Computed values

1. RbPbScCl6 (P-31c): r2SCAN+rVV10 Cl 3p PDOS per atom integrated over occupied states 5.5, band center ε_3p − E_VBM of occupied Cl states -1.64 eV
2. LaSc3Te6 (P21/m): r2SCAN+rVV10 La 5d PDOS per atom integrated over occupied states 2.0, La 4f PDOS per atom integrated over occupied states 0.2, band center ε_4f − E_VBM of occupied La states -1.94 eV, Sc 3d PDOS per atom integrated over occupied states 1.7, band center ε_3d − E_VBM of occupied Sc states -2.55 eV, Te 5s PDOS per atom integrated over occupied states 1.7